Simulation summary

α-copper indium diselenide by MACE-MPA-0 (machine-learned potential) -> conventional cell volume (16 atoms) 406.8 Å³, volume per atom 25.43 Å³
Al₂InVSr₂S₈ (P4̄2m) by PET-OMat-S (machine-learned potential) -> volume of the conventional unit cell (14 atoms) 355.0 Å³
GaCuRhCa₂ (Imm2) by GAM -> conventional cell volume (10 atoms) 220.1 Å³, volume per atom 22.01 Å³
L21 GaMnFe₂ (Fm3̄m) by DFT-HSE06 (remark: not the ground state; doubtful) -> cell volume V (16 atoms) 226.6 Å³
Al₂Au₂Ru (I4/mmm) by DFT-r2SCAN -> unit cell volume 150.0 Å³, number of formula units Z 2
In₄Te₃ (tetraindium tritelluride) (Pnnm) by vdW-DF2 -> unit cell volume 1084 Å³, number of atoms in the cell 28, volume per atom 38.73 Å³
PdCo₆ (C2/m) by MEAM (force field) -> unit cell volume 164.6 Å³, number of formula units Z 2
WScF₆ (Fm3̄m) by SevenNet-0 (machine-learned potential) -> unit-cell volume 576.9 Å³, number of atoms in the cell 32
rutile-type calcium chloride by DFT-PBEsol -> conventional cell volume 166.4 Å³, number of formula units Z 2
AlSn₃La₁₂ (P4/mmm) by DFT-PBEsol -> volume of the unit cell 480.2 Å³, number of atoms in the cell 16, volume per atom 30.01 Å³
GaBAsSb (Pmm2) by DFT (LDA) -> volume of the unit cell (4 atoms) 78.95 Å³, volume per atom 19.74 Å³
SmInO3 (R-3) by DFT-PBEsol -> conventional cell volume (hexagonal axes) 423.3 Å³, number of formula units Z 6
Ba₂GdNbO₆ (barium gadolinium niobate) (Fm3̄m) by DFT-PBEsol -> conventional cell volume 606.6 Å³, number of formula units Z 4, volume per atom 15.17 Å³
Fe(OH)2F (Cc) by DFT-r2SCAN -> cell volume (Z = 4) 214.3 Å³
cubic perovskite SrCrO3 (Pm-3m) by DFT-r2SCAN -> cell volume (Z = 1) 55.35 Å³, volume per atom 11.07 Å³
LaInRb₂S₄ (P2/m) by SevenNet-l3i5 (machine-learned potential) -> unit cell volume (Z = 1) 230.1 Å³